Simulation summary

Formula & Symmetry & Method & Result \\
\hline
monoclinic Al2 As3 Ga6 In4 Sb9 & No. 8 & DFT (PBEsol) & cell volume 1392 Å³; number of atoms in the cell 48; volume per atom 28.99 Å³ \\
barite (barium sulfate) & - & DFT (r2SCAN) & cell volume V 348.5 Å³; number of formula units Z 4 \\
orthorhombic Ag1 Au2 In1 & No. 25 & PET-OMat-S (machine-learned potential) & cell volume V (4 atoms) 76.56 Å³ \\
rhombohedral ordered In$_{0.5}$Al$_{0.5}$P$_{0.5}$Sb$_{0.5}$ & No. 160 & DFT (PBEsol) & conventional cell volume (hexagonal axes) 324.4 Å³; number of atoms in the cell 12 \\
hexagonal Ag2 Cu1 & No. 194 & r²SCAN-L & cell volume (Z = 2) 95.56 Å³; volume per atom 15.93 Å³ \\
tetragonal Al2 Co1 Ni1 & No. 123 & DFT (PBEsol) & cell volume 46.00 Å³; number of formula units Z 1 \\
monoclinic As2 Co1 O7 & No. 5 & r²SCAN+U & cell volume V 223.2 Å³; number of formula units Z 2; volume per atom 11.16 Å³ \\
cubic Cu16 Y6 Zn7 & No. 225 & DFT (r2SCAN) & volume of the conventional unit cell (116 atoms) 1820 Å³; volume per atom 15.69 Å³ \\
cubic silica (SiO$_{2}$) & No. 227 & non-SCC DFTB (tight binding) & unit cell volume 389.2 Å³; number of formula units Z 8; volume per atom 16.22 Å³ \\
tetragonal Cu1 Er2 Ga1 & No. 123 & DFT (r2SCAN) & unit-cell volume 83.32 Å³; number of formula units Z 1 \\
RuCo2Cu2Al5 & Amm2 & DFT (r2SCAN) & unit cell volume 249.1 Å³; number of formula units Z 2; volume per atom 12.46 Å³ \\
orthorhombic Ge2 N2 O1 & No. 36 & PET-OMat-S (machine-learned potential) & unit cell volume 285.8 Å³; number of atoms in the cell 20 \\
La3YO6 & R-3 & DFT (r2SCAN) & volume of the conventional unit cell (hexagonal axes) 1051 Å³; number of formula units Z 6 \\
orthorhombic Cd3 Hg1 S1 Te3 & No. 44 & DFT (LDA) & unit cell volume 971.8 Å³; number of formula units Z 4; volume per atom 30.37 Å³ \\
trigonal ordered Al$_{0.25}$In$_{0.75}$OF & No. 156 & hybrid DFT (HSE06) & volume of the conventional unit cell 171.6 Å³; number of atoms in the cell 12; volume per atom 14.30 Å³ \\
tetragonal Ag1 Cu1 S4 Sc2 & No. 121 & DFT (PBEsol) & volume of the conventional unit cell 345.4 Å³; number of formula units Z 2; volume per atom 21.59 Å³ \\
rhombohedral Hg2 Mg1 Se4 Zn1 & No. 160 & HISS & unit-cell volume (hexagonal axes) 637.6 Å³; number of formula units Z 3 \\
rhombohedral Cr1 N2 Nb1 & No. 166 & MACE-MPA-0 (machine-learned potential) & conventional cell volume (hexagonal axes) 116.4 Å³; number of atoms in the cell 12 \\
Ba3ThSnS7 & P63 & DFT (r2SCAN) & cell volume V (24 atoms) 768.2 Å³ \\
ilmenite-type SnTiO$_{3}$ & - & DFT (r2SCAN) & cell volume V (hexagonal axes, Z = 6) 482.8 Å³; volume per atom 16.09 Å³ \\
hexagonal Bi3 Cu1 Ge1 Se7 & No. 173 & DFT (r2SCAN) & volume of the unit cell 641.5 Å³; number of formula units Z 2 \\
monoclinic Al3 La3 Ru2 & No. 12 & DFT (PBEsol) & unit-cell volume 367.2 Å³; number of atoms in the cell 16 \\
rhombohedral Ir2 Pd1 Sn4 & No. 166 & DFT (PBEsol) & volume of the unit cell (hexagonal axes, 21 atoms) 426.6 Å³ \\
C15 HoIr$_{2}$ & - & BEEF-vdW & volume of the unit cell (Z = 8) 435.1 Å³ \\
cubic perovskite lanthanum ferrite & - & CHGNet 0.3.0 (machine-learned potential) & unit cell volume (5 atoms) 61.92 Å³; volume per atom 12.38 Å³ \\
Zr2TeI2 & P63/mmc & rev-vdW-DF2 & cell volume (10 atoms) 279.8 Å³ \\
rhombohedral Au1 Mg2 Zn3 & No. 166 & SCAN+rVV10 & volume of the unit cell (hexagonal axes, Z = 3) 286.4 Å³ \\
cubic Cu1 Ir2 Ta1 & No. 225 & hybrid DFT (HSE06) & unit cell volume 230.8 Å³; number of atoms in the cell 16 \\
cubic Ir1 Ti2 & No. 227 & DFT (PBEsol) & unit-cell volume 1537 Å³; number of atoms in the cell 96 \\
orthorhombic Al1 N3 Sc2 & No. 71 & SevenNet-l3i5 (machine-learned potential) & unit cell volume 127.7 Å³; number of atoms in the cell 12; volume per atom 10.64 Å³ \\
rock salt scandium arsenide & - & DFT (PBEsol) & unit cell volume 158.6 Å³; number of atoms in the cell 8 \\
A15 Nb$_{3}$Ga & No. 223 & DFT (r2SCAN) & unit-cell volume 137.7 Å³; number of formula units Z 2 \\